Simulation summary

At the r2SCAN level, Ba2Sb2Te5 [P2_1/c] shows a cell volume V (36 atoms) of 1378 Å³ and a volume per atom of 38.28 Å³.